Calculated properties

CuSc (Cmcm)
functional: AM05
cell volume: 135.1 Å³
number of formula units Z: 4

C16H11ISe (P1)
functional: HSE06+D3
unit cell volume: 352.1 Å³
number of formula units Z: 1

omega-Nb (P6/mmm)
functional: DFT (PBEsol)
unit-cell volume (3 atoms): 53.44 Å³

trigonal Al₄As₃B₄N₅ (P3m1)
functional: DFT (PBE)
cell volume V (16 atoms): 187.7 Å³
volume per atom: 11.73 Å³

tetragonal CuPd₂V (P4/mmm)
functional: vdW-DF-C09
cell volume V: 53.35 Å³
number of atoms in the cell: 4

monoclinic OS₂Se₃Sn₄Te₂ (Pm)
functional: rev-vdW-DF2
volume of the conventional unit cell (Z = 1): 303.4 Å³

monoclinic BiSe₂ (C2/m)
functional: HSE06+D3
cell volume V: 616.3 Å³
number of atoms in the cell: 24

cubic AgPSc₄ (F4̄3m)
functional: DFT (r2SCAN)
cell volume: 1960 Å³
number of atoms in the cell: 96

Si2OF6 (C2/m)
functional: r2SCAN+D4
unit cell volume: 255.8 Å³
number of formula units Z: 2

ZrTaTi2V2Ru2 (P-4m2)
functional: r2SCAN+D3(BJ)
cell volume V: 125.5 Å³
number of formula units Z: 1

tetragonal BaNb₂O₆Sr (P4/mmm)
functional: DFT (PBEsol)
unit cell volume: 135.0 Å³
number of formula units Z: 1

orthorhombic ordered Ta₀.₇₅Nb₀.₂₅N (Pmm2)
functional: DFT (PBE)
cell volume V: 87.34 Å³
number of atoms in the cell: 8

hexagonal S₈SnTa₃ (P6₃mc)
functional: DFT (r2SCAN)
conventional cell volume: 539.3 Å³
number of atoms in the cell: 24
volume per atom: 22.47 Å³

tetragonal EuSrTl₂ (P4/mmm)
functional: DFT (r2SCAN)
cell volume V: 129.2 Å³
number of atoms in the cell: 4

Ta3Hf2W3 (Immm)
functional: HISS
conventional cell volume (Z = 2): 289.5 Å³
volume per atom: 18.09 Å³

cubic OW (Pm3̄m)
functional: WC
cell volume (Z = 3): 69.81 Å³